Calculated properties

At the r2SCAN level, SnGeSi7C3 in Cm, #8 shows a cell volume (Z = 2) of 377.1 Å³ and a volume per atom of 15.71 Å³.
At the r²SCAN+D4 level, MgZnSi in F-43m shows a cell volume V of 219.5 Å³ and a number of formula units Z of 4.
At the PBEsol level, HgZnS2 in P6_3mc, #186 shows a cell volume V of 177.5 Å³, a number of formula units Z of 2 and a volume per atom of 22.19 Å³.
According to PBE+U, MgEuPdIn3 in P21/m has a volume of the conventional unit cell of 297.1 Å³, a number of formula units Z of 2 and a volume per atom of 24.76 Å³.
At the r2SCAN level, sphalerite (zinc sulfide) shows a unit cell volume (8 atoms) of 156.6 Å³ and a volume per atom of 19.57 Å³.
According to r²SCAN+rVV10, MnWO4 in P2/c has a volume of the conventional unit cell (Z = 2) of 135.2 Å³.
According to r2SCAN, HoMnSi in Pnma, #62 has a cell volume of 224.6 Å³ and a number of formula units Z of 4.
According to PBE, Pt3Al3BC in Amm2, #38 has a unit cell volume of 239.0 Å³ and a number of atoms in the cell of 16.
According to r2SCAN, MgRhIn4 in I4/mcm, #140 has a unit cell volume (24 atoms) of 519.4 Å³.
At the AM05 level, KO2Cl in Cmcm, #63 shows a unit-cell volume of 302.7 Å³, a number of formula units Z of 4 and a volume per atom of 18.92 Å³.
According to r2SCAN, LuNiAs in F-43m, #216 has a volume of the conventional unit cell (Z = 4) of 212.3 Å³.
At the r2SCAN level, Zn2SSe in R3m shows a volume of the conventional unit cell (hexagonal axes) of 253.3 Å³, a number of formula units Z of 3 and a volume per atom of 21.10 Å³.
At the r2SCAN level, Ba3Sr3S2Te2Se2 in P2/m shows a volume of the conventional unit cell (Z = 1) of 422.6 Å³.
At the PBE level, HfWO4 in Pc shows a unit-cell volume (12 atoms) of 134.5 Å³ and a volume per atom of 11.21 Å³.
According to r²SCAN+rVV10, 2H-tantalum diselenide in P6_3/mmc, #194 has a cell volume (6 atoms) of 134.8 Å³ and a volume per atom of 22.46 Å³.
According to PET-MAD-S 1.6+D3(BJ) (machine-learned potential), AlBN2 in P3m1 has a unit cell volume (4 atoms) of 32.56 Å³.
According to LDA, ZrTiSe4 in P2/m, #10 has a volume of the unit cell of 129.7 Å³, a number of formula units Z of 1 and a volume per atom of 21.61 Å³.
At the r2SCAN level, KLi2As in Pmmn, #59 shows a cell volume of 186.1 Å³ and a number of formula units Z of 2.
At the mBEEF level, HgAl2Se4 in P-42m, #111 shows a unit-cell volume of 184.5 Å³ and a number of formula units Z of 1.
According to PBE, Ba2CoP3 in P2_1/c, #14 has a unit cell volume of 582.5 Å³ and a number of formula units Z of 4.
According to mBEEF, Ti6PtTe2 in P-62m, #189 has a unit-cell volume (Z = 1) of 159.6 Å³ and a volume per atom of 17.73 Å³.
At the r2SCAN level, Cs3CuU4V4O24 in P1, #1 shows a volume of the conventional unit cell of 628.2 Å³ and a number of formula units Z of 1.
According to r²SCAN+rVV10, Ag3Bi2O6Cl in P-31m, #162 has a unit-cell volume of 197.4 Å³, a number of atoms in the cell of 12 and a volume per atom of 16.45 Å³.
According to r²SCAN+rVV10, barium iodide in R-3m, #166 has a conventional cell volume (hexagonal axes, 18 atoms) of 909.1 Å³.